{"compound": "a-In26.4Ge11.3O62.3", "method": "r²SCAN+rVV10", "remark": "a learned potential made the glass; this method failed its lab check; its conductivities tend to be low", "harmonic (Allen-Feldman) thermal conductivity at 600 K [W/m·K]": 0.804}
{"compound": "amorphous As21S79", "method": "r²SCAN+rVV10", "remark": "a learned potential made the glass; this method failed its lab check; its conductivities tend to be low", "harmonic (Allen-Feldman) thermal conductivity at 100 K [W/m·K]": 0.140, "harmonic (Allen-Feldman) thermal conductivity at 150 K [W/m·K]": 0.150, "harmonic (Allen-Feldman) thermal conductivity at 200 K [W/m·K]": 0.155, "harmonic (Allen-Feldman) thermal conductivity at 250 K [W/m·K]": 0.158, "harmonic (Allen-Feldman) thermal conductivity at 400 K [W/m·K]": 0.161, "harmonic (Allen-Feldman) thermal conductivity at 500 K [W/m·K]": 0.162}
{"compound": "a-In19Sn10.2Ga5.3Al3.4O62", "method": "r²SCAN+rVV10", "remark": "a learned potential made the glass; this method failed its lab check; its conductivities tend to be low", "harmonic (Allen-Feldman) thermal conductivity at 100 K [W/m·K]": 0.435, "harmonic (Allen-Feldman) thermal conductivity at 150 K [W/m·K]": 0.572, "harmonic (Allen-Feldman) thermal conductivity at 200 K [W/m·K]": 0.666, "harmonic (Allen-Feldman) thermal conductivity at 250 K [W/m·K]": 0.732, "harmonic (Allen-Feldman) thermal conductivity at 400 K [W/m·K]": 0.835, "harmonic (Allen-Feldman) thermal conductivity at 500 K [W/m·K]": 0.865}
{"compound": "amorphous silver-germanium-tellurium-selenium (17 at.% Ag, 47 at.% Ge, 31 at.% Te and 5 at.% Se)", "method": "r²SCAN+rVV10", "remark": "a learned potential made the glass; this method failed its lab check; its conductivities tend to be low", "harmonic (Allen-Feldman) thermal conductivity at 600 K [W/m·K]": 0.200}
{"compound": "amorphous silicon-nitrogen-oxygen (52 at.% Si, 38 at.% N and 10 at.% O, density 2.454 g/cm³)", "method": "r²SCAN+rVV10", "remark": "a learned potential made the glass; this method failed its lab check; its conductivities tend to be low", "harmonic (Allen-Feldman) thermal conductivity at 600 K [W/m·K]": 1.06}
{"compound": "a-Si29.8Mg5.3O64.9", "method": "r²SCAN+rVV10", "remark": "a learned potential made the glass; this method failed its lab check; its conductivities tend to be low", "harmonic (Allen-Feldman) thermal conductivity at 600 K [W/m·K]": 1.12}
{"compound": "amorphous germanium-arsenic-selenium (40 at.% Ge, 26 at.% As and 34 at.% Se)", "method": "r²SCAN+rVV10", "remark": "a learned potential made the glass; this method failed its lab check; its conductivities tend to be low", "harmonic (Allen-Feldman) thermal conductivity at 100 K [W/m·K]": 0.179, "harmonic (Allen-Feldman) thermal conductivity at 150 K [W/m·K]": 0.193, "harmonic (Allen-Feldman) thermal conductivity at 200 K [W/m·K]": 0.199, "harmonic (Allen-Feldman) thermal conductivity at 250 K [W/m·K]": 0.202, "harmonic (Allen-Feldman) thermal conductivity at 400 K [W/m·K]": 0.206, "harmonic (Allen-Feldman) thermal conductivity at 500 K [W/m·K]": 0.207}
{"compound": "amorphous 93HfO2-7GeO2 (mol%)", "method": "r²SCAN+rVV10", "remark": "a learned potential made the glass; this method failed its lab check; its conductivities tend to be low", "harmonic (Allen-Feldman) thermal conductivity at 600 K [W/m·K]": 0.959}
{"compound": "a-SiC1.917N1.25 (density 2.791 g/cm³)", "method": "r²SCAN+rVV10", "remark": "a learned potential made the glass; this method failed its lab check; its conductivities tend to be low", "harmonic (Allen-Feldman) thermal conductivity at 600 K [W/m·K]": 1.91}
{"compound": "a-Hf17.6Zr13.2La3O66.2", "method": "r²SCAN+rVV10", "remark": "a learned potential made the glass; this method failed its lab check; its conductivities tend to be low", "harmonic (Allen-Feldman) thermal conductivity at 100 K [W/m·K]": 0.407, "harmonic (Allen-Feldman) thermal conductivity at 150 K [W/m·K]": 0.574, "harmonic (Allen-Feldman) thermal conductivity at 200 K [W/m·K]": 0.700, "harmonic (Allen-Feldman) thermal conductivity at 250 K [W/m·K]": 0.790, "harmonic (Allen-Feldman) thermal conductivity at 400 K [W/m·K]": 0.933, "harmonic (Allen-Feldman) thermal conductivity at 500 K [W/m·K]": 0.976}
{"compound": "a-Zr20Ti13.3O66.7", "method": "r²SCAN+rVV10", "remark": "a learned potential made the glass; this method failed its lab check; its conductivities tend to be low", "harmonic (Allen-Feldman) thermal conductivity at 600 K [W/m·K]": 1.25}
{"compound": "amorphous silicon-tellurium-selenium (29 at.% Si, 31 at.% Te and 40 at.% Se)", "method": "r²SCAN+rVV10", "remark": "a learned potential made the glass; this method failed its lab check; its conductivities tend to be low", "harmonic (Allen-Feldman) thermal conductivity at 100 K [W/m·K]": 0.104, "harmonic (Allen-Feldman) thermal conductivity at 150 K [W/m·K]": 0.112, "harmonic (Allen-Feldman) thermal conductivity at 200 K [W/m·K]": 0.117, "harmonic (Allen-Feldman) thermal conductivity at 250 K [W/m·K]": 0.120, "harmonic (Allen-Feldman) thermal conductivity at 400 K [W/m·K]": 0.124, "harmonic (Allen-Feldman) thermal conductivity at 500 K [W/m·K]": 0.126}
{"compound": "amorphous germanium-antimony-tellurium (34 at.% Ge, 12 at.% Sb and 54 at.% Te)", "method": "r²SCAN+rVV10", "remark": "a learned potential made the glass; this method failed its lab check; its conductivities tend to be low", "harmonic (Allen-Feldman) thermal conductivity at 600 K [W/m·K]": 0.163}
{"compound": "amorphous (SiO2)0.837(Y2O3)0.105(Al2O3)0.058", "method": "r²SCAN+rVV10", "remark": "a learned potential made the glass; this method failed its lab check; its conductivities tend to be low", "harmonic (Allen-Feldman) thermal conductivity at 100 K [W/m·K]": 0.408, "harmonic (Allen-Feldman) thermal conductivity at 150 K [W/m·K]": 0.558, "harmonic (Allen-Feldman) thermal conductivity at 200 K [W/m·K]": 0.663, "harmonic (Allen-Feldman) thermal conductivity at 250 K [W/m·K]": 0.739, "harmonic (Allen-Feldman) thermal conductivity at 400 K [W/m·K]": 0.878, "harmonic (Allen-Feldman) thermal conductivity at 500 K [W/m·K]": 0.929}
{"compound": "a-In21.2Ga14.5Hf3.5O60.7", "method": "r²SCAN+rVV10", "remark": "a learned potential made the glass; this method failed its lab check; its conductivities tend to be low", "harmonic (Allen-Feldman) thermal conductivity at 600 K [W/m·K]": 0.907}
{"compound": "a-Sn26.5In4W2.6O66.9", "method": "r²SCAN+rVV10", "remark": "a learned potential made the glass; this method failed its lab check; its conductivities tend to be low", "harmonic (Allen-Feldman) thermal conductivity at 100 K [W/m·K]": 0.414, "harmonic (Allen-Feldman) thermal conductivity at 150 K [W/m·K]": 0.555, "harmonic (Allen-Feldman) thermal conductivity at 200 K [W/m·K]": 0.653, "harmonic (Allen-Feldman) thermal conductivity at 250 K [W/m·K]": 0.723, "harmonic (Allen-Feldman) thermal conductivity at 400 K [W/m·K]": 0.833, "harmonic (Allen-Feldman) thermal conductivity at 500 K [W/m·K]": 0.866}
{"compound": "amorphous Ta70La30 oxide", "method": "r²SCAN+rVV10", "remark": "a learned potential made the glass; this method failed its lab check; its conductivities tend to be low", "harmonic (Allen-Feldman) thermal conductivity at 600 K [W/m·K]": 0.804}
{"compound": "a-Hf12.2Ta10.2Al8.3Zr2.3O67", "method": "r²SCAN+rVV10", "remark": "a learned potential made the glass; this method failed its lab check; its conductivities tend to be low", "harmonic (Allen-Feldman) thermal conductivity at 600 K [W/m·K]": 0.929}
{"compound": "amorphous In69Zn31 oxide", "method": "r²SCAN+rVV10", "remark": "a learned potential made the glass; this method failed its lab check; its conductivities tend to be low", "harmonic (Allen-Feldman) thermal conductivity at 600 K [W/m·K]": 0.923}
{"compound": "a-Zr11.4Ta9.5Ge7Te3.8O68.3", "method": "r²SCAN+rVV10", "remark": "a learned potential made the glass; this method failed its lab check; its conductivities tend to be low", "harmonic (Allen-Feldman) thermal conductivity at 600 K [W/m·K]": 0.834}
{"compound": "amorphous germanium-antimony-selenium (31 at.% Ge, 37 at.% Sb and 32 at.% Se)", "method": "r²SCAN+rVV10", "remark": "a learned potential made the glass; this method failed its lab check; its conductivities tend to be low", "harmonic (Allen-Feldman) thermal conductivity at 100 K [W/m·K]": 0.156, "harmonic (Allen-Feldman) thermal conductivity at 150 K [W/m·K]": 0.164, "harmonic (Allen-Feldman) thermal conductivity at 200 K [W/m·K]": 0.167, "harmonic (Allen-Feldman) thermal conductivity at 250 K [W/m·K]": 0.169, "harmonic (Allen-Feldman) thermal conductivity at 400 K [W/m·K]": 0.170, "harmonic (Allen-Feldman) thermal conductivity at 500 K [W/m·K]": 0.171}
{"compound": "a-Si26.8Ca12.6O49.7N10.9", "method": "r²SCAN+rVV10", "remark": "a learned potential made the glass; this method failed its lab check; its conductivities tend to be low", "harmonic (Allen-Feldman) thermal conductivity at 100 K [W/m·K]": 0.443, "harmonic (Allen-Feldman) thermal conductivity at 150 K [W/m·K]": 0.614, "harmonic (Allen-Feldman) thermal conductivity at 200 K [W/m·K]": 0.730, "harmonic (Allen-Feldman) thermal conductivity at 250 K [W/m·K]": 0.811, "harmonic (Allen-Feldman) thermal conductivity at 400 K [W/m·K]": 0.951, "harmonic (Allen-Feldman) thermal conductivity at 500 K [W/m·K]": 1.00}
{"compound": "amorphous silicon-nitrogen-oxygen-hydrogen (62 at.% Si, 7 at.% N, 7 at.% O and 24 at.% H, density 2.322 g/cm³)", "method": "r²SCAN+rVV10", "remark": "a learned potential made the glass; this method failed its lab check; its conductivities tend to be low", "harmonic (Allen-Feldman) thermal conductivity at 100 K [W/m·K]": 0.367, "harmonic (Allen-Feldman) thermal conductivity at 150 K [W/m·K]": 0.481, "harmonic (Allen-Feldman) thermal conductivity at 200 K [W/m·K]": 0.551, "harmonic (Allen-Feldman) thermal conductivity at 250 K [W/m·K]": 0.596, "harmonic (Allen-Feldman) thermal conductivity at 400 K [W/m·K]": 0.659, "harmonic (Allen-Feldman) thermal conductivity at 500 K [W/m·K]": 0.678}
{"compound": "amorphous Ga9Se82S9", "method": "r²SCAN+rVV10", "remark": "a learned potential made the glass; this method failed its lab check; its conductivities tend to be low", "harmonic (Allen-Feldman) thermal conductivity at 100 K [W/m·K]": 0.125, "harmonic (Allen-Feldman) thermal conductivity at 150 K [W/m·K]": 0.131, "harmonic (Allen-Feldman) thermal conductivity at 200 K [W/m·K]": 0.133, "harmonic (Allen-Feldman) thermal conductivity at 250 K [W/m·K]": 0.135, "harmonic (Allen-Feldman) thermal conductivity at 400 K [W/m·K]": 0.136, "harmonic (Allen-Feldman) thermal conductivity at 500 K [W/m·K]": 0.136}
{"compound": "a-Si34.2Mg9.6O12.4N43.8", "method": "r²SCAN+rVV10", "remark": "a learned potential made the glass; this method failed its lab check; its conductivities tend to be low", "harmonic (Allen-Feldman) thermal conductivity at 600 K [W/m·K]": 1.61}
{"compound": "a-Ti15.7Nb10.8Ta4.3O69.2", "method": "r²SCAN+rVV10", "remark": "a learned potential made the glass; this method failed its lab check; its conductivities tend to be low", "harmonic (Allen-Feldman) thermal conductivity at 600 K [W/m·K]": 1.06}
{"compound": "a-Hf20.3La8Si4.9Al1.7O65", "method": "r²SCAN+rVV10", "remark": "a learned potential made the glass; this method failed its lab check; its conductivities tend to be low", "harmonic (Allen-Feldman) thermal conductivity at 600 K [W/m·K]": 0.832}
{"compound": "amorphous Al75Zr20Ti5 oxide", "method": "r²SCAN+rVV10", "remark": "a learned potential made the glass; this method failed its lab check; its conductivities tend to be low", "harmonic (Allen-Feldman) thermal conductivity at 600 K [W/m·K]": 1.54}
{"compound": "amorphous Al60Ta40 oxide", "method": "r²SCAN+rVV10", "remark": "a learned potential made the glass; this method failed its lab check; its conductivities tend to be low", "harmonic (Allen-Feldman) thermal conductivity at 100 K [W/m·K]": 0.365, "harmonic (Allen-Feldman) thermal conductivity at 150 K [W/m·K]": 0.527, "harmonic (Allen-Feldman) thermal conductivity at 200 K [W/m·K]": 0.649, "harmonic (Allen-Feldman) thermal conductivity at 250 K [W/m·K]": 0.740, "harmonic (Allen-Feldman) thermal conductivity at 400 K [W/m·K]": 0.899, "harmonic (Allen-Feldman) thermal conductivity at 500 K [W/m·K]": 0.952}
{"compound": "a-Ti16.7Zr12Si4.7O66.7", "method": "r²SCAN+rVV10", "remark": "a learned potential made the glass; this method failed its lab check; its conductivities tend to be low", "harmonic (Allen-Feldman) thermal conductivity at 600 K [W/m·K]": 1.24}
{"compound": "a-Si35Al5.2O23.3N36.4", "method": "r²SCAN+rVV10", "remark": "a learned potential made the glass; this method failed its lab check; its conductivities tend to be low", "harmonic (Allen-Feldman) thermal conductivity at 100 K [W/m·K]": 0.482, "harmonic (Allen-Feldman) thermal conductivity at 150 K [W/m·K]": 0.768, "harmonic (Allen-Feldman) thermal conductivity at 200 K [W/m·K]": 0.987, "harmonic (Allen-Feldman) thermal conductivity at 250 K [W/m·K]": 1.15, "harmonic (Allen-Feldman) thermal conductivity at 400 K [W/m·K]": 1.44, "harmonic (Allen-Feldman) thermal conductivity at 500 K [W/m·K]": 1.55}
{"compound": "a-In31.1Zn7.4Hf2.5O59", "method": "r²SCAN+rVV10", "remark": "a learned potential made the glass; this method failed its lab check; its conductivities tend to be low", "harmonic (Allen-Feldman) thermal conductivity at 600 K [W/m·K]": 0.916}